DFT results

Within r2SCANh, CaAs [P-62m] is found to have a total spin moment per formula unit of 0.00 μB.
Re2Cs3OCl10 [I4/mmm] was studied in r2SCAN+rVV10, where its total magnetic moment per formula unit equals 0.00 μB.
V2NaHTe2 [P4/mmm] was studied in r2SCAN+rVV10, where its magnetic moment equals 0.00 μB/formula unit.
Within DFT (r2SCAN), ZnCd3Au4 [Im-3m] is found to have a total spin moment of 0.00 μB per formula unit.
Cr2Cu5O10 [P-1] was studied in r2SCAN+U, where its magnetic moment per formula unit equals 0.00 μB.
Tm2Yb5O8 [R-3m] was studied in DFT (r2SCAN) (remark: 4f moments left out), where its total magnetic moment equals 0.00 μB/formula unit.
Within r2SCANh, Al2Te4O11 [P21/c] is found to have a total magnetic moment per formula unit of 0.00 μB.
CeCaN2 [R-3m] was studied in DFT (r2SCAN), where its total moment μ_tot equals 0.00 μB per formula unit.
Within DFT (PBE), InMo2Zr2Te8 [Imm2] (remark: another spin order may be lower) is found to have a M_tot per f.u. of 0.57 Bohr magnetons.
Within DFT (r2SCAN), Pd12Fe2ZnMg [I4/mmm] (remark: another spin order may be lower) is found to have a magnetic moment per formula unit of 9.60 μB.
OsNaRb2O6 [Fmm2] was studied in DFT (r2SCAN), where its net moment per formula unit equals 0.00 μB.
Cr3GaMn2S8 [R-3m] was studied in DFT (r2SCAN), where its magnetic moment equals 0.00 μB per formula unit.
CrMnBaCsN4 [Pbcm] was studied in DFT (r2SCAN) (remark: the magnetic order is undecided), where its total moment μ_tot equals 0.42 μB per formula unit.
Within DFT (r2SCAN), AlCa [Pnma] is found to have a net moment per formula unit of 0.00 μB.
AlWCa2 [Cmcm] was studied in DFT (r2SCAN) (remark: the magnetic order is undecided), where its net moment equals 0.1 μB/formula unit.
RhGa3P2 [P3m1] was studied in r2SCAN+rVV10, where its net magnetic moment equals 0.00 μB per formula unit.
Cr2TeS2 [P-1] was studied in DFT (r2SCAN) (remark: the magnetic order is undecided), where its magnetic moment equals 6.03 μB per formula unit.
Nd2N [R-3m] was studied in vdW-DF-cx (remark: 4f moments left out), where its magnetic moment equals 0.70 μB per formula unit.
ScBi2YO8 [P2/c] was studied in r2SCAN+rVV10, where its magnetic moment equals 0.00 μB/formula unit.
InAg3GeO5 [Pna2_1] was studied in DFT (r2SCAN), where its magnetic moment equals 0.00 μB/formula unit.
Within r2SCAN+rVV10, Ta5S8 [C2/m] is found to have a magnetic moment of 0.00 μB per formula unit.
Al3Ni4Y2 [Cmce] was studied in DFT (r2SCAN), where its total moment μ_tot equals 0.00 μB per formula unit.
La5Pb3N [I4/mcm] was studied in DFT (PBE), where its magnetic moment equals 0.00 μB/formula unit.
CeLiFr2F6 [Fm-3m] was studied in r2SCAN+U (remark: the magnetic order is undecided), where its net magnetic moment equals 1.0 μB per formula unit.
VMnF4 [Cmmm] was studied in r2SCAN+U, where its total spin moment equals 2.00 μB/formula unit.
Within DFT (r2SCAN), NiMg [Cmcm] (remark: the magnetic order is undecided) is found to have a magnetic moment of 0.00 μB per formula unit.
Within DFT (LDA), hexagonal Laves phase Fe2Ti is found to have a total spin moment of 0.84 μB per formula unit.
MgAg2SiS4 [I-42m] was studied in r2SCAN+rVV10, where its magnetic moment equals 0.00 μB/formula unit.
ScHfFe2 [Fm-3m] was studied in DFT (r2SCAN), where its magnetic moment per formula unit equals 0.00 μB.
LaKSe2 [R-3m] was studied in r2SCAN+rVV10, where its net magnetic moment equals 0.00 μB/formula unit.
Within DFT (r2SCAN), Fe2CoNiB2 [Fmm2] (remark: another spin order may be lower) is found to have a magnetic moment of 6.11 μB/formula unit.
Within DFT (PBEsol), IrRh2Ni [I-4m2] is found to have a total magnetic moment of 0.45 μB/formula unit.